SrCu2Al (R-3m) by r2SCAN => density 4.75 g/cm³, energy above competing phases -35 meV/atom, cohesive energy 3.55 eV/atom, states at Fermi level 0.44 per eV per atom
LiTiFeH6 (F-43m) by r2SCAN => density 3.36 g/cm³, energy above competing phases 30 meV/atom, cohesive energy 3.05 eV/atom